r²SCAN gives D019 SnMg₃ a mean Bader basin volume V_Bader of Mg of 11.2 Å^3 and a mean Bader basin volume V_Bader of Sn of 55.0 Å^3.

r2SCAN with HSE06 band edges gives the S_O defect in Ti₂O₉P₂ [P1̄, triclinic] (on the 2i (0.13, 0.78, 0.98) site) a 300 K emission peak width (FWHM) for capture of a CBM electron by the +1 charge state of 0.70 eV.

a dielectric-dependent hybrid+SOC gives NaTaO₃/LaIn₀.₅Al₀.₅O₃, (001) orientation, at the in-plane lattice constant of LaGaO₃ a valence band lineup (NaTaO3 measured from LaIn0.5Al0.5O3) of -0.299 eV, a calculated energy gap of NaTaO₃ of 4.476 eV and a calculated energy gap of LaIn0.5Al0.5O3 of 6.461 eV.

r²SCAN gives Mg₂O₂F₅ [Cmmm, orthorhombic] a depth of the other spin channel's band edge below the valence band maximum of 0.05 eV and an energy of the other spin channel's band edge above the conduction band minimum of 0.71 eV.

r²SCAN predicts that the β-Ga₂O₃ (2̄01)–AgZn interface has an interface energy per unit area of 0.99 J m-2.

HSE06 predicts that CaNiSiO₄·H₂O [Cc, monoclinic] has a calculated VBM–CBM gap of 4.62 eV.

PET-MAD-S 1.6 (machine-learned potential) gives PdPtAuZn [P4/mmm] (1 + 1 superlattice) an incompressibility of 157 GPa.

WC predicts that Al₃Fe₂Mn [Cmmm, orthorhombic] (external pressure of 8 GPa) has a volume of 11.5 Å³ per atom.